Calculated properties

Q: What does r2SCAN+rVV10 give for PdC (space group P-3)?
A: The volume of the unit cell (48 atoms) is 576.0 Å³.

Task: estimate the SOGGA11 result for Ga2In2N3Sb (space group Pm).
Answer: volume of the unit cell 137.1 Å³ and number of atoms in the cell 8